Calculated properties

cubic Sc2HgTl (space group Fm-3m, No. 225) / r2SCAN meta-GGA / local magnetic moment on Sc 0.30 Bohr magnetons
La2MnCoSi6 (space group Amm2), -1.5% biaxial strain in the (001) plane / DFT-LDA / density of states N(E) averaged over approximately EF ± 0.2 eV 0.433 states/eV per atom
monoclinic AgMnO4 (silver permanganate) (space group P21/c, No. 14) / HSE06+SOC / σ/τ in the direction of maximum conductivity at zero doping and T = 900 K 0.0037 ×10¹⁸ per Ω m s / relaxation-time-normalized conductivity at 900 K (undoped, second-highest principal value) 0.0016 ×10¹⁸ per Ω m s / undoped electrical conductivity over relaxation time along the third principal axis at 900 K 0.00063 ×10¹⁸ per Ω m s
V7Ru (space group I4/mmm) / r²SCAN+SOC (remark: doubtful: it includes the strain energy of another functional's geometry) / ΔHf -0.2 eV atom⁻¹
trigonal Cs2PtC2 (space group P-3m1, No. 164) / r²SCAN with the gap of HSE06, with independent particles / extinction coefficient k of the film at 248 nm 0.86 / film RI at 248 nm 1.62
trigonal Cu2Ga2S3Te (space group P3m1, No. 156) / rVV10 / average volume per atom 22 Å³ per atom
cubic Be4Se3S (space group P-43m, No. 215), Li_Be center / r²SCAN, against HSE06's band edges / acceptor level above the VBM 0.69 eV / deepest defect level measured from the nearest band edge 0.69 eV
tetragonal PdCuAgAu (space group P4mm, No. 99) / r2SCAN meta-GGA / N(EF) with SOC 0.28 per eV per atom